Simulation summary

Compound & Symmetry & Theory & Remark & Result \\
\hline
SrLiTeF & P4/nmm & mBEEF & - & cell volume (Z = 2) 179.1 Å³ \\
LiNbO₃ & #99 & DFT-PBEsol & - & cell volume 61.90 Å³; number of atoms in the cell 5 \\
CsCl-type RbF & - & DFT (r2SCAN) & - & cell volume 38.48 Å³; number of formula units Z 1 \\
Rb₂PtAs₂ & #65 & DFT-PBE & - & cell volume (Z = 2) 315.9 Å³; volume per atom 31.59 Å³ \\
ZrPt4Au4 & I4/mmm & DFT-PBEsol & - & cell volume 293.2 Å³; number of atoms in the cell 18 \\
SmZn₂ & #74 & DFT (r2SCAN) & - & cell volume 246.8 Å³; number of formula units Z 4; volume per atom 20.57 Å³ \\
TiCoH3 & Cmcm & DFT-PBEsol & - & cell volume (Z = 4) 131.6 Å³; volume per atom 6.580 Å³ \\
MnCoB2P2 & Pm & DFT-PBEsol & - & cell volume (6 atoms) 61.10 Å³ \\
delafossite CuInO2 & R-3m & hybrid DFT (HSE06) & - & cell volume (hexagonal axes) 164.5 Å³; number of formula units Z 3 \\
Ba₂SmInSe₅ & #36 & revPBE & - & cell volume (36 atoms) 1167 Å³ \\
MgHg₂Se₃ & #36 & BLYP & - & cell volume (Z = 4) 752.2 Å³ \\
KSrP & #216 & DFT (LDA) & - & cell volume (12 atoms) 378.8 Å³; volume per atom 31.57 Å³ \\
NaCrSe₂ & #12 & DFT-PBE & not the ground state & cell volume 167.9 Å³; number of atoms in the cell 8 \\
In₄Al₄Se₇S & #6 & rev-vdW-DF2 & - & cell volume (16 atoms) 428.2 Å³ \\
AuIrTeBr₂ & #11 & r²SCAN+rVV10 & - & cell volume (Z = 2) 278.3 Å³ \\
CdHg6SeTe2S4 & Cm & hybrid DFT (HSE06) & - & cell volume (Z = 2) 807.4 Å³ \\
MgGa2P2 & R-3m & DFT-PBE & - & cell volume (hexagonal axes) 296.6 Å³; number of formula units Z 3; volume per atom 19.77 Å³ \\
hexagonal-diamond Ge & #194 & DFT-PBE & - & cell volume (4 atoms) 95.49 Å³ \\
Ba₂CuPdO₄ & #38 & DFT (r2SCAN) & - & cell volume (Z = 2) 270.6 Å³; volume per atom 16.91 Å³ \\
La₃Ga₂ & #139 & AM05 & - & cell volume 271.6 Å³; number of atoms in the cell 10 \\
SrMg₂Bi₂O₈ & #148 & MACE-MPA-0 (machine-learned potential) & - & cell volume (hexagonal axes, 39 atoms) 576.4 Å³ \\
KNaFe₄O₇ & #186 & DFT (r2SCAN) & - & cell volume (26 atoms) 358.3 Å³ \\
Al₇PSb₆ & #119 & PET-OMAD-S (machine-learned potential) & - & cell volume (Z = 2) 775.6 Å³; volume per atom 27.70 Å³ \\
AgInSn & #156 & DFT (r2SCAN) & - & cell volume (Z = 1) 70.48 Å³ \\